CaAuCuSi₂ in I4̄m2, #119; DFT-PBEsol; lowest zone-centre optic mode frequency (negative when imaginary): 85.30 1/cm; basal-plane ρe-ph at 300 K: 12.09 micro-ohm cm; ρc (phonon-limited, 300 K): 7.960 micro-ohm cm; λe-ph: 0.260; electronic mean free path at T = 300 K: 14.07 nm
NiSnF6 in R-3; DFT-r2SCAN; lowest zone-centre optic mode frequency (negative when imaginary): 134.7 1/cm
RbLiPb2S3 in Cm; DFT-PBEsol; lowest zone-centre optic mode frequency (negative when imaginary): 43.25 1/cm
Cs3KAu2AsP in Pm, -1% biaxial strain in the (001) plane; DFT-PBEsol; lowest zone-centre optic mode frequency (negative when imaginary): 38.78 1/cm
aluminum niobate in F4̄3m, #216; DFT-r2SCAN; lowest zone-centre optic mode frequency (negative when imaginary): 42.76 1/cm
InAu₂AsTe₄ in P1, #1; DFT-r2SCAN; lowest zone-centre optic mode frequency (negative when imaginary): 18.51 1/cm
BaAg₂GeSSe₃ in P1, #1; DFT-r2SCAN; lowest zone-centre optic mode frequency (negative when imaginary): 35.73 1/cm
Cd3Hg3S2Se4 in P3m1; Stillinger-Weber (force field); lowest zone-centre optic mode frequency (negative when imaginary): 27.89 1/cm
rutile vanadium dioxide in P4₂/mnm, #136; DFT-r2SCAN (remark: doubtful); lowest zone-centre optic mode frequency (negative when imaginary): -291.6 1/cm
Au₄AgIn in C2/m, #12, +1.6% uniaxial strain parallel to [001]; DFT-PBEsol; lowest zone-centre optic mode frequency (negative when imaginary): 53.01 1/cm
titanium disulfide in P6₃mc, #186, biaxially strained by +1.6% in the (0001) plane; rVV10; lowest zone-centre optic mode frequency (negative when imaginary): 24.07 1/cm
Sb₂Se₂Te in R3m, #160, -3% uniaxial strain parallel to [0001]; DFT (LDA); lowest zone-centre optic mode frequency (negative when imaginary): 56.46 1/cm
ScGa₄AlAs₆ in P3m1, #156, in the unit cell of ScGa₄AlP₆; DFT-PBEsol; lowest zone-centre optic mode frequency (negative when imaginary): -39.33 1/cm; ε∞ (isotropic average): 11.56; static refractive index n(0) averaged over directions: 3.400
cadmium oxide in R3m, #160; PET-OMAD-S (machine-learned potential); lowest zone-centre optic mode frequency (negative when imaginary): 40.38 1/cm
GeIrF₆ in R3̄, #148; SevenNet-l3i5 (machine-learned potential); lowest zone-centre optic mode frequency (negative when imaginary): 87.14 1/cm
Ti₃Zn₂Ga in P4/mmm, #123, biaxially strained by +0.75% in the (001) plane; DFT-r2SCAN; lowest zone-centre optic mode frequency (negative when imaginary): 107.9 1/cm
NbAg₄ in I4/m, #87; BEEF-vdW; lowest zone-centre optic mode frequency (negative when imaginary): 104.3 1/cm
SnTe in Pnma, at 2 GPa; r2SCAN+rVV10; lowest zone-centre optic mode frequency (negative when imaginary): 23.03 1/cm
K₂TlVSe₄ in I4̄2m, #121, +1% uniaxial strain parallel to [001]; PET-OMat-S+D3(BJ) (machine-learned potential); lowest zone-centre optic mode frequency (negative when imaginary): 40.39 1/cm
FePtPdNi in R3m, #160; DFT-PBEsol; lowest zone-centre optic mode frequency (negative when imaginary): 65.83 1/cm
L21-Ni₂TiAl; DFT-PBEsol; lowest zone-centre optic mode frequency (negative when imaginary): 116.2 1/cm
WPt5 in R32; EAM (force field); lowest zone-centre optic mode frequency (negative when imaginary): 49.35 1/cm
nickel disilicide in Pnnm, #58; DFT-PBEsol; lowest zone-centre optic mode frequency (negative when imaginary): 32.23 1/cm
silicon disulfide in P6₃22, #182; DFT-HSE06; lowest zone-centre optic mode frequency (negative when imaginary): -171.8 1/cm